DFT results

Q: What does r2SCAN give for YCo2Sn2 (space group P21/m)?
A: The states at Fermi level with spin-orbit coupling is 0.63 per eV per atom.

Q: What does r2SCAN+rVV10 shifted to the HSE06 gap give for ordered SeI0.5Br0.5 (space group #15)?
A: The calculated onset above band gap is 0.05 eV, the onset of direct absorption at 10 per μm is 1.36 eV and the efficiency of an ideal solar cell 0.5 μm thick by direct absorption is 31.2 %.

Task: estimate the r2SCAN+rVV10 result for YInSe3 (space group R3m).
Answer: vibrational free energy (50 K) 25 meV/atom, vibrational free energy (100 K) 19 meV/atom, vibrational free energy (298 K) -40 meV/atom, vibrational free energy (600 K) -192 meV/atom and vibrational free energy (1000 K) -452 meV/atom

Task: estimate the r2SCAN result for ZnTiF6 (space group #148).
Answer: hole mass (in the ab plane) 2.9 m_e and hole mass (along c) 3.6 m_e

Q: What does HSE06 + SOC give for holes in Ga2Te2S (space group Imm2)?
A: The highest power factor over relaxation time (with a coefficient of at least 100 microvolt per K, 300 K) is 7.5 ×10¹⁰ W/(m K² s).

Q: What does revPBE give for CeRhAs (space group #62)?
A: The formation energy is -1.11 eV/atom.

Q: What does r2SCAN+rVV10 give for SmBiMoO5 (space group #2)?
A: The volume is 13.6 Å³/atom.

Q: What does r2SCAN+rVV10 give for the MnSn3O8(110) surface (space group #13)?
A: The surface energy is 1.79 J/m2.

Task: estimate the r2SCAN result for ordered K1.5Na0.5ThO3 (space group #15).
Answer: mean Bader basin volume (K) 19.7 Å³, mean Bader basin volume (Na) 9.4 Å³, mean Bader basin volume (Th) 18.7 Å³ and mean Bader basin volume (O) 17.9 Å³

Task: estimate the Eliashberg theory (on r2SCAN's linear response, with PBEsol's spin-orbit correction) result for TaPt6Zn (space group #123).
Answer: Sommerfeld coefficient γ in r2SCAN, with any correction for spin-orbit coupling 11.14 mJ/(mol K²), superconducting temperature by anisotropic Eliashberg theory in r2SCAN, with any correction for spin-orbit coupling 0.0 K, electron-phonon coupling λ 0.24, superconducting temperature by isotropic Eliashberg theory 0.0 K, product of λ and the phonons' mean square energy in r2SCAN, with any correction for spin-orbit coupling 44 meV² and logarithmic mean energy of the phonons that couple in r2SCAN, with any correction for spin-orbit coupling 11.9 meV

Task: estimate the r2SCAN result for Gd2OSeF2 (space group #176).
Answer: mean on site force constant (Gd) 189 N/m, mean on site force constant (O) 164 N/m, mean on site force constant (Se) 103 N/m and mean on site force constant (F) 96 N/m

Q: What does LDA give for CaAgSeCl (space group #166)?
A: The volume is 22.6 Å³/atom.

Q: What does r2SCAN shifted to the HSE06 gap give for Fr3EuF6 (space group #166)?
A: The onset of direct absorption at 1 per μm is 5.11 eV, the calculated onset above band gap is 0.02 eV, the onset of direct absorption at 10 per μm is 7.14 eV, the direct absorption at 589 nm is 0.00 per μm and the efficiency of an ideal solar cell 0.5 μm thick by direct absorption is 0.0 %.

Task: estimate the r2SCAN result for Mg3MoB8 (space group #191).
Answer: volume 9.3 Å³/atom

Q: What does r2SCAN give for Y3Ga7Al2 (space group Cmmm)?
A: The interband ε2 (3 eV) is 18 and the interband ε2 (5 eV) is 6.6.

Task: estimate the r2SCAN result for ZnSeO4·H2O (space group C2/c).
Answer: elastic constant (C44) 22.3 GPa, elastic constant (C55) 34.3 GPa, elastic constant (C66) 18.5 GPa, elastic constant (C15) -22.5 GPa, elastic constant (C25) -9.5 GPa and elastic constant (C35) -11.9 GPa